Computed values

DFT (r2SCAN) gives FMnPSr [P4/nmm, #129] an isochoric specific heat at 298 K of 0.473 J/(g K).
r²SCAN+U gives alpha-Co2P2O7 [P21/c] an isochoric specific heat at 298 K of 0.618 J/(g K).
DFT (r2SCAN) gives BiFO2Sn [P2_1/m, #11] an isochoric specific heat at 298 K of 0.284 J/(g K).
DFT (r2SCAN) gives CGa3N3Si [Pm, #6] an isochoric specific heat at 298 K of 0.449 J/(g K).
DFT (r2SCAN) gives BaO8Se2Zn [R-3, #148] an isochoric specific heat at 298 K of 0.457 J/(g K).
r²SCAN+U gives Cs3F7Ni [P4/mbm, #127] an isochoric specific heat at 298 K of 0.401 J/(g K).
DFT (r2SCAN) gives LaN4PZn2 [I-42m, #121] an isochoric specific heat at 298 K of 0.403 J/(g K).
r²SCAN+U predicts that MnSeO4·H2O [C2/c, #15] has an isochoric specific heat at 298 K of 0.657 J/(g K).
DFT (r2SCAN) gives Pb(OH)I [Pnma] an isochoric specific heat at 298 K of 0.225 J/(g K).
DFT (r2SCAN) gives LiO5TeV [P2_12_12_1, #19] an isochoric specific heat at 298 K of 0.558 J/(g K).
DFT (r2SCAN) predicts that BiO5SrV [P-1, #2] has an isochoric specific heat at 298 K of 0.365 J/(g K).
r²SCAN+rVV10 predicts that O2S [Aea2, #41] has an isochoric specific heat at 298 K of 0.863 J/(g K).
DFT (r2SCAN) predicts that GeO3Sr [P2_12_12_1, #19] has an isochoric specific heat at 298 K of 0.461 J/(g K).
r²SCAN+U predicts that CoO14S2Te2Y2 [P-1, #2] has an isochoric specific heat at 298 K of 0.473 J/(g K).
r²SCAN+rVV10 predicts that Ba2(CN2)Cl2 [C2/m] has an isochoric specific heat at 298 K of 0.370 J/(g K).
r²SCAN+rVV10 predicts that Ba6Cl2HN3 [P-3m1, #164] has an isochoric specific heat at 298 K of 0.293 J/(g K).
r²SCAN+rVV10 gives LuTe2Tl [R-3m, #166] an isochoric specific heat at 298 K of 0.155 J/(g K).
DFT (r2SCAN) gives Ag2S3Te [Cc, #9] an isochoric specific heat at 298 K of 0.320 J/(g K).
DFT (r2SCAN) predicts that LiCl·H2O [Cmcm, #63] has an isochoric specific heat at 298 K of 1.33 J/(g K).